First-principles data

Q: What does GW (G0W0@PBE) give for trigonal SnZrS2Se2 (P3m1) (+2.4% biaxial strain in the (0001) plane)?
A: The calculated band gap is 1.27 eV.

Task: estimate the DFT-LDA result for monoclinic ordered ZrPtTe1.5Se2.5 (Pm) (-0.8% uniaxial strain along [010]).
Answer: calculated band gap 0.00 eV

Task: estimate the PBE0-1/3 result for Ag2HgSnS3Se (Cm).
Answer: calculated band gap 2.00 eV

Task: estimate the r2SCAN meta-GGA result for orthorhombic AlNi6Mo5 (Immm) (on the lattice of Fe5Ni6Al).
Answer: calculated band gap 0.00 eV

Q: What does HSE06 hybrid DFT give for delta′-SrSiO3 (P2_1/c)?
A: The calculated band gap is 6.51 eV.

Task: estimate the r2SCAN+rVV10 result for monoclinic MoTa2S6 (C2/m).
Answer: calculated band gap 0.00 eV

Task: estimate the HSE06 hybrid DFT result for orthorhombic RhMnLa2Si4 (Amm2).
Answer: calculated band gap 0.00 eV

Q: What does HSE12s give for Li2MnSnSe4 (I-4) (+3% biaxial strain in the (110) plane)?
A: The calculated band gap is 2.43 eV.
Experimentally, unstrained Li2MnSnSe4 (orthorhombic) has a band gap of 2.03 eV.